DFT results

compound, space group, system, theory, result
Al₃GaN₄, Pm3̄m, -, r2SCAN, median energy of optical transitions 9.830 eV
tin(IV) selenide (SnSe₂), I4̄2d, -, HSE06, median energy of optical transitions 5.478 eV
InGa₃PSb₃, Amm2, -3% (100) biaxial strain, r2SCAN, median energy of optical transitions 3.637 eV; energy relative to the unstrained structure 20.13 meV atom⁻¹; average in-plane stress (tensile positive) -3.849 GPa
Y₂Sc₂InN₅, C2/m, -, HSE06, median energy of optical transitions 6.386 eV
Hg3MgS2Se2, Cmm2, -, PBEsol, median energy of optical transitions 2.990 eV
RbKO, F4̄3m, -, MVS, median energy of optical transitions 7.703 eV
germanium(IV) selenide (GeSe₂), P4₂/nmc, -, r2SCAN+D3(BJ), median energy of optical transitions 5.007 eV
MgZnC, P4/nmm, superlattice with 1/1 periodicity, HSE06+BSE, median energy of optical transitions 4.417 eV
HgSiO3, R-3c, -, M08-HX, median energy of optical transitions 15.53 eV